Formula, Symmetry, System, Method, Cubic forces at classical thermal displacements percent of harmonic, Four phonon percent of heat carrying phonons scattering, Tunnelling percent of conductivity
Zr(PO₄)F, No. 15, at 600 K, r2SCAN, 19, 31, 22
LaAlTe₂, No. 6, at 600 K, r2SCAN+rVV10, 26, 13, 3
CuFeCr4Se8, F-43m, at 300 K, r2SCAN, 18, 5, 2
Ba₃YRhO₆, No. 167, at 300 K, r2SCAN, 15, 4, 6
brown phase BaNd₂CuO₅, -, at 300 K, r2SCAN, 15, 8, 12
tetragonal LaVO₄, -, at 600 K, r2SCAN, 20, 14, 11
LiNbO3-type PbZnO3, R3c, at 300 K, r2SCAN, 17, 10, 6
Mn₃(AsO₄)₂, No. 14, at 300 K, r2SCAN+U, 16, 17, 39
thiospinel Co₂FeS₄, -, at 600 K, r2SCAN, 26, 9, 5
Cu₂BeSnTe₄, No. 82, at 600 K, r2SCAN+rVV10, 29, 24, 2
V2O2(CN2), P-3m1, at 300 K, r2SCAN, 15, 15, 3
Ca₂MoF₈, No. 12, at 300 K, r2SCAN+U, 18, 10, 18